Simulation summary

r2SCAN with HSE06 band edges predicts that N at the O position in rhombohedral YOF (in the growth that favours it most) has a defect formation energy ΔHD,q (q = 0, EF = EV) of 2.27 eV and a defect formation energy ΔHD,q (q = -1, EF = EV) of 4.78 eV.
r2SCAN+U gives Sr2MnNbO6 (space group No. 87) a bulk modulus of 156 GPa.